First-principles data

1. NiFe in P4/nmm: DFT-PBE volume of the conventional unit cell 45.43 Å³, number of atoms in the cell 4
2. TiMoGe4 in Pmn2_1: DFT-PBEsol cell volume V (12 atoms) 191.0 Å³
3. LaPN2 in C2/c: DFT-HSE06 unit cell volume 279.0 Å³, number of atoms in the cell 16
4. Ca3LaAs3 in P213: DFT-r2SCAN unit cell volume 739.8 Å³, number of atoms in the cell 28, volume per atom 26.42 Å³
5. FeNiAl2 in P4/mmm: DFT-r2SCAN unit-cell volume (4 atoms) 46.30 Å³
6. Sc2Ir5AlB2 in P4/mbm: DFT-r2SCAN cell volume 265.0 Å³, number of atoms in the cell 20
7. Pb3Te2Se in Imm2: DFT-r2SCAN unit cell volume (12 atoms) 401.6 Å³
8. PtMo2Se4Te2 in P-6m2: DFT (LDA) cell volume (9 atoms) 196.3 Å³
9. NH4TlBr3 in P1: r2SCAN+rVV10 cell volume V 356.2 Å³, number of atoms in the cell 18, volume per atom 19.79 Å³
10. TaVCrB2 in I4/m: DFT-r2SCAN conventional cell volume (40 atoms) 417.6 Å³, volume per atom 10.44 Å³
11. Ra2InSb2F in P4_2/mcm: DFT-r2SCAN conventional cell volume (12 atoms) 422.0 Å³
12. Ti3Mo2WB6 in C2: DFT-HSE06 conventional cell volume (Z = 2) 243.0 Å³
13. Nb2WMo in Fm-3m: DFT-HSE06 unit cell volume 264.5 Å³, number of formula units Z 4
14. AgAlTe3 in Pnma: DFT-r2SCAN unit cell volume (Z = 4) 613.8 Å³, volume per atom 30.69 Å³
15. Zr4TiBi3 in Cmcm: DFT-PBE cell volume V 750.4 Å³, number of atoms in the cell 32, volume per atom 23.45 Å³
16. K4PdH4Te in P4/mmm: DFT-r2SCAN cell volume 267.4 Å³, number of atoms in the cell 10
17. TaNbMo8 in Cmmm: PET-OMat-S (machine-learned potential) conventional cell volume (20 atoms) 324.8 Å³
18. IrRh4 in R-3m: DFT-PBEsol cell volume V (hexagonal axes) 204.2 Å³, number of atoms in the cell 15
19. TiPd2 in I4/mmm: DFT-r2SCAN unit cell volume 91.67 Å³, number of formula units Z 2
20. ThPb in I4_1/amd: PET-OMat-S (machine-learned potential) cell volume V 247.2 Å³, number of atoms in the cell 8, volume per atom 30.90 Å³
21. Li2Ag2Sn2Sb3As in Fmm2: DFT-PBE unit-cell volume (40 atoms) 1088 Å³
22. TiV2SiC4 in Pmm2: r2SCAN-L volume of the conventional unit cell 92.46 Å³, number of atoms in the cell 8
23. SiN in P-3m1: DFT-r2SCAN volume of the conventional unit cell 50.36 Å³, number of formula units Z 2, volume per atom 12.59 Å³
24. CdP4 in P21/c: r2SCAN0 unit cell volume (Z = 2) 204.9 Å³
25. Ge4SeS3 in Pm: rev-vdW-DF2 unit cell volume (8 atoms) 172.2 Å³
26. BeCdZn2Te4 in R3m: MACE-MPA-0 (machine-learned potential) volume of the unit cell (hexagonal axes, Z = 3) 709.7 Å³, volume per atom 29.57 Å³
27. Ba2MgBi2 in Cmc2_1: DFT-r2SCAN volume of the conventional unit cell 809.6 Å³, number of formula units Z 4
28. Zn3CdSSeTe2 in Amm2: DFT-PBEsol unit cell volume 410.8 Å³, number of formula units Z 2
29. MnIrO4 in I41md: r2SCAN+U volume of the unit cell (24 atoms) 243.4 Å³
30. zinc-blende SiGe: optB88-vdW unit-cell volume 177.4 Å³, number of formula units Z 4
31. YTaSe6 in Pm: r2SCAN+D3(BJ) unit cell volume 188.0 Å³, number of formula units Z 1
32. LiFeN in Pmn2_1: DFT-r2SCAN conventional cell volume (6 atoms) 63.96 Å³